GGA-PBEsol run on BaMgAg (No. 62) finished: unit cell volume = 350.0 Å³, number of atoms in the cell = 12
GGA-PBEsol run on In6NAs5 (No. 156) finished: unit cell volume = 310.6 Å³, number of formula units Z = 1
MACE-MPA-0 (machine-learned potential) run on ScMo2Al2In2 (Imm2) finished: unit cell volume (14 atoms) = 259.6 Å³
HSEsol run on La4RhLi3 (Pmm2) finished: unit cell volume (8 atoms) = 225.0 Å³, volume per atom = 28.13 Å³
Stillinger-Weber (force field) run on Cd3Zn3SeTe5 (No. 156) finished: unit cell volume = 359.9 Å³, number of atoms in the cell = 12
revPBE run on Li2HfWO6 (No. 83) finished: unit cell volume = 119.6 Å³, number of formula units Z = 1
r2SCAN meta-GGA run on Rb2CdSiO4 (No. 20) finished: unit cell volume (Z = 4) = 554.9 Å³
AM05 run on In2Ga2As3Sb (No. 42) finished: unit cell volume = 879.6 Å³, number of formula units Z = 4
r2SCAN meta-GGA run on MgAl2Nb6C3 (Cm) finished: unit cell volume = 358.5 Å³, number of formula units Z = 2
r2SCAN meta-GGA run on Cu2Ge (Pnma) finished: unit cell volume = 158.6 Å³, number of atoms in the cell = 12, volume per atom = 13.22 Å³
r2SCAN meta-GGA run on PrNiGe (No. 129) finished: unit cell volume (Z = 2) = 121.6 Å³
GGA-PBEsol run on Sc3Ga2N5 (No. 139) finished: unit cell volume = 210.5 Å³, number of formula units Z = 2
r2SCAN meta-GGA run on Hg2Be3S2Te3 (No. 44) finished: unit cell volume (Z = 2) = 471.6 Å³, volume per atom = 23.58 Å³
DFT-LDA run on NpCo2Ge2 (No. 139) finished: unit cell volume (Z = 2) = 147.7 Å³
r2SCAN meta-GGA run on rock-salt YS (No. 225) finished: unit cell volume (8 atoms) = 168.7 Å³
PET-OMat-S (machine-learned potential) run on Hf3Zr3GaSb2 (P-62m) finished: unit cell volume (9 atoms) = 195.6 Å³
SevenNet-l3i5+D3(BJ) (machine-learned potential) run on Zn2TiGeO6 (No. 146) finished: unit cell volume (hexagonal axes) = 301.5 Å³, number of atoms in the cell = 30, volume per atom = 10.05 Å³
HSE06 hybrid DFT run on LaSb2O4I (No. 123) finished: unit cell volume = 145.5 Å³, number of atoms in the cell = 8
DFT-LDA run on RbBe4As3 (No. 123) finished: unit cell volume = 136.0 Å³, number of formula units Z = 1
PET-OMAD-S (machine-learned potential) run on CdF2 (No. 136) finished: unit cell volume (Z = 2) = 91.91 Å³
GGA-PBEsol run on SrMnSb2 (No. 129) (remark: not the ground state) finished: unit cell volume (8 atoms) = 209.1 Å³
HSE06 hybrid DFT run on Y3CoTe (P21/m) finished: unit cell volume (10 atoms) = 259.0 Å³
r2SCAN+U+rVV10 run on Ga2GeO5 (Cc) finished: unit cell volume = 309.8 Å³, number of atoms in the cell = 32
GGA-PBEsol run on Al7NP3As3 (R3m) finished: unit cell volume (hexagonal axes, Z = 3) = 836.8 Å³, volume per atom = 19.92 Å³